Simulation summary

[r²SCAN with spin–orbit coupling] InNb₃O₉ (indium niobium oxide) in P2₁, hole-type charge carriers (remark: The holes are so heavy that they may hop rather than move in bands, which the calculation assumes): thermopower at 900 K for a doping level of 1e+18 cm⁻³ = 870 μV/K, thermopower at 900 K for a doping level of 1e+19 cm⁻³ = 672 μV/K, thermopower at 900 K for a doping level of 1e+20 cm⁻³ = 473 μV/K, thermopower at 900 K for a doping level of 1e+21 cm⁻³ = 276 μV/K
[HSE06 with spin–orbit coupling] intermetallic RhIn₃ in P4₂/mnm, electron transport: thermopower at 900 K for a doping level of 1e+18 cm⁻³ = -10 μV/K, thermopower at 900 K for a doping level of 1e+19 cm⁻³ = -10 μV/K, thermopower at 900 K for a doping level of 1e+20 cm⁻³ = -10 μV/K, thermopower at 900 K for a doping level of 1e+21 cm⁻³ = -13 μV/K
[HSE06 with spin–orbit coupling] BaPtO₂ (barium platinum oxide) in Cmcm, electron transport: thermopower at 900 K for a doping level of 1e+18 cm⁻³ = -581 μV/K, thermopower at 900 K for a doping level of 1e+19 cm⁻³ = -384 μV/K, thermopower at 900 K for a doping level of 1e+20 cm⁻³ = -196 μV/K, thermopower at 900 K for a doping level of 1e+21 cm⁻³ = -70 μV/K
[HSE06 with spin–orbit coupling] MgGaAlTe₄ (magnesium gallium aluminum telluride) in I4̄, electron transport: thermopower at 900 K for a doping level of 1e+18 cm⁻³ = -532 μV/K, thermopower at 900 K for a doping level of 1e+19 cm⁻³ = -338 μV/K, thermopower at 900 K for a doping level of 1e+20 cm⁻³ = -174 μV/K, thermopower at 900 K for a doping level of 1e+21 cm⁻³ = -87 μV/K
[r²SCAN with spin–orbit coupling] Rb2AgPS4 in P-1, holes: thermopower at 900 K for a doping level of 1e+18 cm⁻³ = 779 μV/K, thermopower at 900 K for a doping level of 1e+19 cm⁻³ = 581 μV/K, thermopower at 900 K for a doping level of 1e+20 cm⁻³ = 382 μV/K, thermopower at 900 K for a doping level of 1e+21 cm⁻³ = 184 μV/K
[r²SCAN with spin–orbit coupling] SnMgAsP in Cc, electron transport: thermopower at 900 K for a doping level of 1e+18 cm⁻³ = -477 μV/K, thermopower at 900 K for a doping level of 1e+19 cm⁻³ = -300 μV/K, thermopower at 900 K for a doping level of 1e+20 cm⁻³ = -208 μV/K, thermopower at 900 K for a doping level of 1e+21 cm⁻³ = -138 μV/K
[r²SCAN with spin–orbit coupling] Ba₃(BO₃)₂ (barium orthoborate) in R3̄c, hole-type charge carriers (remark: The holes are so heavy that they may hop rather than move in bands, which the calculation assumes): thermopower at 900 K for a doping level of 1e+18 cm⁻³ = 925 μV/K, thermopower at 900 K for a doping level of 1e+19 cm⁻³ = 726 μV/K, thermopower at 900 K for a doping level of 1e+20 cm⁻³ = 528 μV/K, thermopower at 900 K for a doping level of 1e+21 cm⁻³ = 327 μV/K
[HSE06 with spin–orbit coupling] cotunnite (PbCl2) in Pnma, electrons: thermopower at 900 K for a doping level of 1e+18 cm⁻³ = -805 μV/K, thermopower at 900 K for a doping level of 1e+19 cm⁻³ = -607 μV/K, thermopower at 900 K for a doping level of 1e+20 cm⁻³ = -409 μV/K, thermopower at 900 K for a doping level of 1e+21 cm⁻³ = -212 μV/K
[r²SCAN with spin–orbit coupling] Ho₂O₂CN₂ in P3̄m1, electron transport: thermopower at 900 K for a doping level of 1e+18 cm⁻³ = -624 μV/K, thermopower at 900 K for a doping level of 1e+19 cm⁻³ = -427 μV/K, thermopower at 900 K for a doping level of 1e+20 cm⁻³ = -241 μV/K, thermopower at 900 K for a doping level of 1e+21 cm⁻³ = -115 μV/K
[r²SCAN with spin–orbit coupling] CdBe₄Te₅ (cadmium beryllium telluride) in I4̄m2, electron transport: thermopower at 900 K for a doping level of 1e+18 cm⁻³ = -678 μV/K, thermopower at 900 K for a doping level of 1e+19 cm⁻³ = -480 μV/K, thermopower at 900 K for a doping level of 1e+20 cm⁻³ = -289 μV/K, thermopower at 900 K for a doping level of 1e+21 cm⁻³ = -120 μV/K
[HSE06 with spin–orbit coupling] SrTa₂O₁₁P₂ in R3̄m, electron transport: thermopower at 900 K for a doping level of 1e+18 cm⁻³ = -697 μV/K, thermopower at 900 K for a doping level of 1e+19 cm⁻³ = -500 μV/K, thermopower at 900 K for a doping level of 1e+20 cm⁻³ = -311 μV/K, thermopower at 900 K for a doping level of 1e+21 cm⁻³ = -172 μV/K
[HSE06 with spin–orbit coupling] SnCdCu₂SeS₃ in Cm, hole-type charge carriers: thermopower at 900 K for a doping level of 1e+18 cm⁻³ = 667 μV/K, thermopower at 900 K for a doping level of 1e+19 cm⁻³ = 528 μV/K, thermopower at 900 K for a doping level of 1e+20 cm⁻³ = 334 μV/K, thermopower at 900 K for a doping level of 1e+21 cm⁻³ = 155 μV/K
[HSE06 with spin–orbit coupling] LiGe in I41/a, electrons: thermopower at 900 K for a doping level of 1e+18 cm⁻³ = -1 μV/K, thermopower at 900 K for a doping level of 1e+19 cm⁻³ = -3 μV/K, thermopower at 900 K for a doping level of 1e+20 cm⁻³ = -26 μV/K, thermopower at 900 K for a doping level of 1e+21 cm⁻³ = -88 μV/K
[HSE06 with spin–orbit coupling] Ba₂SrMoO₆ (barium strontium molybdenum oxide) in I4/m, electron transport: thermopower at 900 K for a doping level of 1e+18 cm⁻³ = -722 μV/K, thermopower at 900 K for a doping level of 1e+19 cm⁻³ = -524 μV/K, thermopower at 900 K for a doping level of 1e+20 cm⁻³ = -328 μV/K, thermopower at 900 K for a doping level of 1e+21 cm⁻³ = -148 μV/K
[r²SCAN with spin–orbit coupling] Sn₂Ag₃Ge₃P₆ in I4̄3m, hole-type charge carriers (remark: The undoped crystal's own electrons and holes change the coefficient by 10 μV/K or more up to 10¹⁸ per cm³ at 300 K, up to 10²⁰ at 600 K and up to 10²⁰ at 900 K, and the second set's often at heavier doping and lower temperature too. Those values, of which some even have their sign reversed, hang on the gap, and on giving electrons and holes the same relaxation time. r2SCAN usually makes a gap too narrow. HSE06 gives these bands a gap of 0.49 eV): thermopower at 900 K for a doping level of 1e+18 cm⁻³ = -66 μV/K, thermopower at 900 K for a doping level of 1e+19 cm⁻³ = -35 μV/K, thermopower at 900 K for a doping level of 1e+20 cm⁻³ = 171 μV/K, thermopower at 900 K for a doping level of 1e+21 cm⁻³ = 78 μV/K
[r²SCAN with spin–orbit coupling] pseudocubic Si₃P₄ in P4̄3m, hole-type charge carriers (remark: The undoped crystal's own electrons and holes change the coefficient by 10 μV/K or more up to 10¹⁸ per cm³ at 600 K and up to 10¹⁹ at 900 K, and the second set's often at heavier doping and lower temperature too. Those values hang on the gap, and on giving electrons and holes the same relaxation time. r2SCAN usually makes a gap too narrow. HSE06 gives these bands a gap of 1.02 eV): thermopower at 900 K for a doping level of 1e+18 cm⁻³ = 83 μV/K, thermopower at 900 K for a doping level of 1e+19 cm⁻³ = 379 μV/K, thermopower at 900 K for a doping level of 1e+20 cm⁻³ = 385 μV/K, thermopower at 900 K for a doping level of 1e+21 cm⁻³ = 201 μV/K
[HSE06] Tm(OH)2Cl in P21/m, electrons: thermopower at 900 K for a doping level of 1e+18 cm⁻³ = -645 μV/K, thermopower at 900 K for a doping level of 1e+19 cm⁻³ = -448 μV/K, thermopower at 900 K for a doping level of 1e+20 cm⁻³ = -256 μV/K, thermopower at 900 K for a doping level of 1e+21 cm⁻³ = -101 μV/K
[HSE06 with spin–orbit coupling] CuYSrTeS₂ in Cmcm, electron transport: thermopower at 900 K for a doping level of 1e+18 cm⁻³ = -605 μV/K, thermopower at 900 K for a doping level of 1e+19 cm⁻³ = -408 μV/K, thermopower at 900 K for a doping level of 1e+20 cm⁻³ = -217 μV/K, thermopower at 900 K for a doping level of 1e+21 cm⁻³ = -70 μV/K
[r²SCAN with spin–orbit coupling] LiAlSe₂ (lithium aluminum selenide) in Pna2₁, hole-type charge carriers: thermopower at 900 K for a doping level of 1e+18 cm⁻³ = 727 μV/K, thermopower at 900 K for a doping level of 1e+19 cm⁻³ = 529 μV/K, thermopower at 900 K for a doping level of 1e+20 cm⁻³ = 334 μV/K, thermopower at 900 K for a doping level of 1e+21 cm⁻³ = 154 μV/K
[HSE06 with spin–orbit coupling] AgScC₂O₆ in C2/c, electron transport: thermopower at 900 K for a doping level of 1e+18 cm⁻³ = -745 μV/K, thermopower at 900 K for a doping level of 1e+19 cm⁻³ = -547 μV/K, thermopower at 900 K for a doping level of 1e+20 cm⁻³ = -353 μV/K, thermopower at 900 K for a doping level of 1e+21 cm⁻³ = -174 μV/K
[r²SCAN with spin–orbit coupling] CaCu4P2 in P42/mnm, holes (remark: The undoped crystal's own electrons and holes change the coefficient by 10 μV/K or more up to 10²¹ per cm³ at 300 K, up to 10²¹ at 600 K and up to 10²¹ at 900 K, and the second set's often at heavier doping and lower temperature too. Those values, of which some even have their sign reversed, hang on the overlap, and on giving electrons and holes the same relaxation time. r2SCAN can close a real gap): thermopower at 900 K for a doping level of 1e+18 cm⁻³ = -16 μV/K, thermopower at 900 K for a doping level of 1e+19 cm⁻³ = -16 μV/K, thermopower at 900 K for a doping level of 1e+20 cm⁻³ = -15 μV/K, thermopower at 900 K for a doping level of 1e+21 cm⁻³ = -13 μV/K
[HSE06 with spin–orbit coupling] pyrochlore bismuth platinate, electron transport: thermopower at 900 K for a doping level of 1e+18 cm⁻³ = -843 μV/K, thermopower at 900 K for a doping level of 1e+19 cm⁻³ = -644 μV/K, thermopower at 900 K for a doping level of 1e+20 cm⁻³ = -446 μV/K, thermopower at 900 K for a doping level of 1e+21 cm⁻³ = -247 μV/K
[HSE06 with spin–orbit coupling] GaLaOS₂ in Pbcm, hole-type charge carriers: thermopower at 900 K for a doping level of 1e+18 cm⁻³ = 718 μV/K, thermopower at 900 K for a doping level of 1e+19 cm⁻³ = 519 μV/K, thermopower at 900 K for a doping level of 1e+20 cm⁻³ = 321 μV/K, thermopower at 900 K for a doping level of 1e+21 cm⁻³ = 129 μV/K
[r²SCAN with spin–orbit coupling] Na₅NpO₆ (sodium neptunium oxide) in C2/m, hole-type charge carriers (remark: The undoped crystal's own electrons and holes change the coefficient by 10 μV/K or more up to 10¹⁹ per cm³ at 900 K, and the second set's often at heavier doping and lower temperature too. Those values hang on the gap, and on giving electrons and holes the same relaxation time. r2SCAN usually makes a gap too narrow. HSE06 gives these bands a gap of 2.94 eV; The holes are so heavy that they may hop rather than move in bands, which the calculation assumes): thermopower at 900 K for a doping level of 1e+18 cm⁻³ = 737 μV/K, thermopower at 900 K for a doping level of 1e+19 cm⁻³ = 660 μV/K, thermopower at 900 K for a doping level of 1e+20 cm⁻³ = 473 μV/K, thermopower at 900 K for a doping level of 1e+21 cm⁻³ = 273 μV/K
[r²SCAN with spin–orbit coupling] BaC₂S₂O₆F₆ (barium triflate) in C2/c, hole-type charge carriers (remark: The holes are so heavy that they may hop rather than move in bands, which the calculation assumes): thermopower at 900 K for a doping level of 1e+18 cm⁻³ = 824 μV/K, thermopower at 900 K for a doping level of 1e+19 cm⁻³ = 626 μV/K, thermopower at 900 K for a doping level of 1e+20 cm⁻³ = 427 μV/K, thermopower at 900 K for a doping level of 1e+21 cm⁻³ = 226 μV/K
[HSE06 with spin–orbit coupling] ZnAl₂Te₄ (zinc aluminum telluride) in I4̄, electron transport: thermopower at 900 K for a doping level of 1e+18 cm⁻³ = -644 μV/K, thermopower at 900 K for a doping level of 1e+19 cm⁻³ = -448 μV/K, thermopower at 900 K for a doping level of 1e+20 cm⁻³ = -263 μV/K, thermopower at 900 K for a doping level of 1e+21 cm⁻³ = -121 μV/K
[r²SCAN with spin–orbit coupling] fergusonite praseodymium niobate, hole-type charge carriers: thermopower at 900 K for a doping level of 1e+18 cm⁻³ = 824 μV/K, thermopower at 900 K for a doping level of 1e+19 cm⁻³ = 626 μV/K, thermopower at 900 K for a doping level of 1e+20 cm⁻³ = 428 μV/K, thermopower at 900 K for a doping level of 1e+21 cm⁻³ = 235 μV/K
[r²SCAN with spin–orbit coupling] Ba₅Au₂O₈ (barium gold oxide) in I4/mmm, hole-type charge carriers: thermopower at 900 K for a doping level of 1e+18 cm⁻³ = 777 μV/K, thermopower at 900 K for a doping level of 1e+19 cm⁻³ = 579 μV/K, thermopower at 900 K for a doping level of 1e+20 cm⁻³ = 381 μV/K, thermopower at 900 K for a doping level of 1e+21 cm⁻³ = 191 μV/K
[HSE06 with spin–orbit coupling] Sn₃O₄ (tritin tetroxide) in P2₁/c, hole-type charge carriers: thermopower at 900 K for a doping level of 1e+18 cm⁻³ = 764 μV/K, thermopower at 900 K for a doping level of 1e+19 cm⁻³ = 566 μV/K, thermopower at 900 K for a doping level of 1e+20 cm⁻³ = 368 μV/K, thermopower at 900 K for a doping level of 1e+21 cm⁻³ = 170 μV/K
[r²SCAN with spin–orbit coupling] InAs₃O₉ in Cc, hole-type charge carriers: thermopower at 900 K for a doping level of 1e+18 cm⁻³ = 787 μV/K, thermopower at 900 K for a doping level of 1e+19 cm⁻³ = 588 μV/K, thermopower at 900 K for a doping level of 1e+20 cm⁻³ = 390 μV/K, thermopower at 900 K for a doping level of 1e+21 cm⁻³ = 194 μV/K